formula; space group; method; result
Y2Au; Pnma; DFT (r2SCAN); "conventional cell volume 317.2 Å³; number of formula units Z 4; volume per atom 26.43 Å³"
Ac2Fe3CoSi4; P-4m2; DFT (r2SCAN); "conventional cell volume 181.3 Å³; number of formula units Z 1"
SrTa2O6; P4/m; hybrid DFT (HSE06); conventional cell volume (Z = 5) 607.0 Å³
Pb3ZrTi2O9; P4mm; rev-vdW-DF2; "conventional cell volume 200.2 Å³; number of formula units Z 1; volume per atom 13.35 Å³"
CdHgZn4O6; P3m1; PET-OMAD-S+D3(BJ) (machine-learned potential); "conventional cell volume (Z = 1) 155.6 Å³; volume per atom 12.97 Å³"
Rb2CN2; C2/m; DFT (r2SCAN); "conventional cell volume 206.5 Å³; number of atoms in the cell 10; volume per atom 20.65 Å³"
HfAlTaN3; P3m1; PET-OMat-S (machine-learned potential); "conventional cell volume 62.35 Å³; number of atoms in the cell 6"
La3Zn2; I4/mmm; DFT (PBEsol); "conventional cell volume (10 atoms) 267.6 Å³; volume per atom 26.76 Å³"
Zn5SeTe4; Cm; DFT (LDA); "conventional cell volume 532.5 Å³; number of atoms in the cell 20"
wurtzite GaN; P63mc; DFT (r2SCAN); conventional cell volume (Z = 2) 45.68 Å³
YFe; R-3m; r2SCAN+rVV10; "conventional cell volume (hexagonal axes) 276.4 Å³; number of formula units Z 6; volume per atom 23.03 Å³"
Cd2Cu4S3Se3; P3m1; DFT (PBEsol); "conventional cell volume 244.2 Å³; number of formula units Z 1"
Zn2TiO4; P-3m1; r2SCAN+rVV10; conventional cell volume (14 atoms) 158.1 Å³
SrCaRuCuZn6; Cm; DFT (r2SCAN); "conventional cell volume (20 atoms) 401.0 Å³; volume per atom 20.05 Å³"
CaZn3In; I4mm; DFT (PBEsol); "conventional cell volume (10 atoms) 201.8 Å³; volume per atom 20.18 Å³"
Pt2AuGa2; P4/mbm; PET-MAD-S 1.6 (machine-learned potential); "conventional cell volume 158.9 Å³; number of atoms in the cell 10"